When TmNi10Si2 (space group P4/nmm) is calculated with r2SCAN, the ε2^inter(0.5 eV) is 87, the ε2^inter(0.75 eV) is 66, the ε2^inter(1 eV) is 45, the ε2^inter(1.25 eV) is 34, the ε2^inter(1.5 eV) is 28 and the ε2^inter(2 eV) is 23.

We ran r2SCAN on MoIr5 (space group P-62m) and found that its ε2^inter(0.5 eV) is 104, its ε2^inter(0.75 eV) is 76, its ε2^inter(1 eV) is 76, its ε2^inter(1.25 eV) is 56, its ε2^inter(1.5 eV) is 69 and its ε2^inter(2 eV) is 43.

When Ag7Zn2Al3 (space group P2/m) is calculated with r2SCAN, the ε2^inter(0.5 eV) is 122, the ε2^inter(0.75 eV) is 68, the ε2^inter(1 eV) is 44, the ε2^inter(1.25 eV) is 33, the ε2^inter(1.5 eV) is 27 and the ε2^inter(2 eV) is 16.

We ran r2SCAN on SrMgAlSn2 (space group I-4m2) and found that its ε2^inter(0.5 eV) is 22, its ε2^inter(0.75 eV) is 14, its ε2^inter(1 eV) is 15, its ε2^inter(1.25 eV) is 15, its ε2^inter(1.5 eV) is 19 and its ε2^inter(2 eV) is 20.